Li$_2$NiN (P6/mmm, #191) was studied in r2SCAN, where its crystal density equals 3.36 g/cm^3 and its cohesive energy equals 3.53 eV/atom.